DFT results

Task: estimate the r2SCAN+rVV10 result for orthorhombic Cu₃Sn(001) deposited on orthorhombic BaCO₃(100) (remark: this method failed a lab check: work of separation).
Answer: work of interfacial separation 0.58 J m-2

Q: What does r2SCAN shifted to the HSE06 gap give for CuGaCr4S8 (F-43m)?
A: The optical absorption coefficient for vertical transitions at a wavelength of 589 nm is 1.9 per μm and the limiting efficiency of a 0.5-micrometre-thick solar cell based on the direct absorption spectrum is 24.1 %.

Task: estimate the r2SCAN+rVV10 result for ordered InAs₀.₅P₀.₅ (211) (I-42d, #122).
Answer: surface energy 0.89 J m-2

Q: What does r2SCAN give for BiLa₃Se₂ (P-3m1, #164)?
A: The ρ(300 K) is 46.8 micro-ohm cm.